Simulation summary

r2SCAN predicts that Ge1 Pd1 S1 (R3) has a formation energy from the elements of -0.5 eV per atom.

LDA predicts that a sheet of TiFeCl6 (R3) (1 layer) has an energy of cleavage of 0.3 J/m².

SevenNet-0+D3(BJ) (machine-learned potential) gives Mo4Se5Te3 (Pm) a G_VRH of 16.66 GPa, a VRH-averaged elastic modulus E of 45.17 GPa and a Poisson's ratio (Voigt–Reuss–Hill average) of 0.356.

HSE06 gives CdBr2·H2O (Pnma) a theoretical bandgap energy of 4.0 eV.

HSE06 gives In1 O3 Rb2 Sb1 (R3m) a formation energy from the elements of -1.3 eV per atom.

r2SCAN gives Al1 N1 Zr3 (Cmcm) a theoretical bandgap energy of 0.0 eV.

r2SCAN gives the Al2 La1 Zn2 (1 1 2) surface (I4/mmm) a surface energy per unit area of 1.2 J/m².

r2SCAN predicts that Bi1 Cd2 O6 V1 (Cmc2₁) has a volumetric mass density of 6.88 g/cm3, an E_hull (compound itself excluded from the hull) of -5 meV atom⁻¹ and a cohesive energy of the solid of 4.42 eV per atom.

DD-RSH-CAM with spin-orbit coupling gives Al2 Mg1 Se4 (R3̄m) a theoretical lowest direct band-to-band transition energy minus band gap in DD-RSH-CAM of 0.00 eV.

r2SCAN+rVV10 gives CaGe3Te4 (Pm-3m) a total magnetic moment per atom of 0.0 μB per atom.

LDA gives Al1 As1 B1 N1 (P6̄m2) a lowest optical-branch frequency at the BZ center (negative for an imaginary mode) of -73.91 cm-1.

VASP (PBEsol) gives gallium-doped SnS with a dopant concentration of 10^15.8 cm⁻³, annealed at 275 °C after growth at 400 °C, an anion share of 1 and a hydrogen partial pressure of 10^−2.5 bar (remark: hydrogen from H2 or its compound with the anion, whichever gives it the lower chemical potential) a log₁₀(p/cm⁻³) of 19.38, an acceptor ionization energy of 0.00138 eV, a decimal logarithm of the solubility in atoms per cubic centimetre of 15.11 and a thermodynamic supersaturation of 0.0922 eV.